r2SCAN predicts that CaPd2Ge2 (P4/nmm) has a real dielectric function ε$_{1}$(633 nm) of -12 and an imaginary part of the relative permittivity at 633 nm of 11.
r2SCAN gives MgPt$_{7}$As$_{2}$ (No. 139) a real dielectric function ε$_{1}$(633 nm) of -2.8 and an imaginary part of the relative permittivity at 633 nm of 25.
r2SCAN+rVV10 gives NbSe$_{5}$ (No. 63) a real dielectric function ε$_{1}$(633 nm) of 0.95 and an imaginary part of the relative permittivity at 633 nm of 7.4.
r2SCAN gives Sr$_{2}$Pd$_{6}$As$_{5}$ (No. 139) a real dielectric function ε$_{1}$(633 nm) of -3.0 and an imaginary part of the relative permittivity at 633 nm of 15.
r2SCAN predicts that tantalum arsenide (TaAs) (No. 109) has a real dielectric function ε$_{1}$(633 nm) of 11 and an imaginary part of the relative permittivity at 633 nm of 19.
r2SCAN predicts that TiPd$_{2}$Au (No. 59) has a real dielectric function ε$_{1}$(633 nm) of 2.3 and an imaginary part of the relative permittivity at 633 nm of 30.
r2SCAN gives BaAg3In2 (Cmcm) a real dielectric function ε$_{1}$(633 nm) of -6.3 and an imaginary part of the relative permittivity at 633 nm of 14.
r2SCAN gives ordered Hf$_{0.75}$Zr$_{0.25}$Co (No. 166) a real dielectric function ε$_{1}$(633 nm) of 9.3 and an imaginary part of the relative permittivity at 633 nm of 15.